r2SCAN predicts that triclinic SrVSbO6 (#2) (P-1 atomic arrangement with 67% mixed pairs) has an average volume per atom of 14.0 Å^3/atom.
r2SCAN predicts that tetragonal Ni2AgGa intermetallic (#123) has a principal component of the electric field gradient at the nickel site of -4.31 ×10²¹ V/m², a Ni-site field-gradient asymmetry parameter of 0.31, a magnitude of e²qQ/h at the Ni site of 16.9 MHz, a highest Ni NQR frequency of 8.58 MHz, a principal component of the electric field gradient at the silver site of -6.03 ×10²¹ V/m² and an Ag-site field-gradient asymmetry parameter of 0.00.
r2SCAN+SOC predicts that CrOCl (Pmmn) has a net spin magnetization of 0.74 T.
revTPSS predicts that MgSrAu2Zn2 (P-3m1) has an electronic density of states near the Fermi level (within about 0.2 eV) of 0.399 states/eV per atom.
r2SCAN+rVV10 predicts that NpOCl4 (I4/m) has a magnetic moment per atom of 0.00 μ_B/atom.
BLYP gives trigonal Ga3AlNAs3 (#156) a calculated bandgap energy of 0.00 eV.
r2SCAN+rVV10 shifted to the HSE06 gap predicts that cubic Sr3SbI3 (#221) has an α at 589 nm (direct transitions only) of 5.2 per μm and a theoretical maximum power conversion efficiency of a 0.5 μm thick solar cell from direct absorption of 24.0 %.
PBEsol predicts that monoclinic ordered Zn0.5Cd0.5S0.5Se0.5 (#8) (under 1.5 GPa pressure) has a softest optical mode frequency at q = 0 (negative if unstable) of 37.30 cm^-1.
r2SCAN+rVV10 predicts that triclinic C12H10BrNO (#2) has a principal component of the electric field gradient at the oxygen site of -18.3 ×10²¹ V/m², an O-site field-gradient asymmetry parameter of 0.25, a magnitude of e²qQ/h at the O site of 11.3 MHz, a highest O NQR frequency of 3.36 MHz, a principal component of the electric field gradient at the nitrogen site of -7.67 ×10²¹ V/m² and a N-site field-gradient asymmetry parameter of 0.16.
HSE06 gives a F vacancy in monoclinic Zr(PO4)F (#15) (remark: further charges may be stable) a (1+/0) donor level above the valence band of 4.54 eV, a (1+/0) donor level below the conduction band of 1.60 eV, a (0/1−) acceptor level above the valence band of 4.95 eV and a (0/1−) acceptor level below the conduction band of 1.18 eV.
r2SCAN predicts that monoclinic Hf3O3N2 (#8) (300 K) has a cubic anharmonic force as a percentage of the harmonic force at classical thermal displacements of 12, a percentage share of four-phonon interactions in the scattering of heat-conducting phonons of 5 and a percentage contribution of tunneling to thermal conductivity of 2.
r2SCAN gives Bf-titanium monoboride a magnitude of e²qQ/h at the B site of 0.103 MHz and a highest B NQR frequency of 0.052 MHz.